| Crystal | Space group | Method | Remark | net spin moment [μB/atom] |
|---|---|---|---|---|
| Cu₄ZrO₄ | P2/c | r2SCAN | - | 0.00 |
| Fe₅B₂Pb | I4/mcm | r2SCAN | - | 1.37 |
| MgPt₄Cu | Cmmm | r2SCAN | - | 0.00 |
| Ba₃Am₂O₇ | I4/mmm | r2SCAN | - | 0.00 |
| Sc₈PtGa₂ | C2/m | r2SCAN | - | 0.00 |
| Y2RuGeSi | C2/m | r2SCAN | - | 0.04 |
| CaFeO₂ | P4̄2₁m | r2SCAN+U | - | 0.00 |
| YSc5Ag4 | P4/mmm | r2SCAN | - | 0.00 |
| KNbTe₂ | P31m | r2SCAN+rVV10 | - | 0.00 |
| Ga₂VO₄ | Imma | r2SCAN+U | - | 0.00 |
| Ba₂ThTe₄ | Pbam | r2SCAN+rVV10 | - | 0.00 |
| LiGaO2 | P41212 | r2SCAN | - | 0.00 |
| Rb₃CeTh₂Se₆ | C2/m | r2SCAN+rVV10 | - | 0.15 |
| Ba7HoCu16O16 | I-42m | PBEsol | 4f moments left out | 0.00 |
| K₂Mn(CO₃)₂ | R3̄m | r2SCAN+U | - | 0.00 |
| MnSb₄S₇ | C2/m | r2SCAN+rVV10 | - | 0.00 |
| Zn16Al15Si2As15S16 | R3m | r2SCANh | - | 0.00 |
| MgFe₂Pd₉ | P4/mmm | r2SCAN | - | 0.76 |
| Sr2Sc2Bi2S | I4/mmm | r2SCAN+rVV10 | - | 0.20 |
| BaCaFe₂N₂ | P4̄m2 | r2SCAN | - | 0.00 |
| B2 TiCo | Pm-3m | r2SCAN | - | 0.43 |
| ErGa₆ | P4/nbm | r2SCAN | 4f moments left out | 0.00 |
| MnGa₂S₄ | P4̄2m | r2SCAN | - | 0.00 |
| Ce₂Rh₃Si₅ | Ibam | r2SCAN | - | 0.00 |